| Formula | Symmetry | Functional | Result |
|---|---|---|---|
| Ir₇Sc₄Ge₆ | No. 229 | r²SCAN | specific heat capacity at 300 K 0.209 J/(g K); electronic part of the specific heat 5 J/(mol K) |
| SrY2Pd3 | P4/mmm | r²SCAN | E above hull 23 meV atom⁻¹; E_coh 4.52 eV per atom; DOS at the Fermi level 0.56 per eV per atom; band-structure Sommerfeld coefficient γ_band 7.86 mJ/(mol K²); D_calc 7.09 g/cm^3 |
| Cu₆Sc₅Y | No. 71 | r²SCAN | E above hull 15 meV atom⁻¹; E_coh 4.22 eV per atom; DOS at the Fermi level 0.63 per eV per atom; band-structure Sommerfeld coefficient γ_band 17.8 mJ/(mol K²); D_calc 5.47 g/cm^3 |
| Mo2AsP | Imm2 | r²SCAN | E above hull 68 meV atom⁻¹; E_coh 4.82 eV per atom; DOS at the Fermi level 0.64 per eV per atom; band-structure Sommerfeld coefficient γ_band 6.04 mJ/(mol K²); D_calc 8.07 g/cm^3 |